{"formula": "RaFe₂(PO₄)₂", "sg": "#2", "xc": "r2SCAN+U shifted to the HSE06 gap", "refractive index (589 nm, nearly ⊥ ab plane)": 1.77, "index of refraction at 37° to the a-axis for a wavelength of 589 nm": 1.79, "589 nm refractive index along an indicatrix axis inclined at 8° to b": 1.80}
{"formula": "CaPt₂GaSn", "sg": "#129", "xc": "SOGGA", "density of electronic states g(E) within roughly 0.2 eV on either side of the Fermi level [states/eV per atom]": 0.505}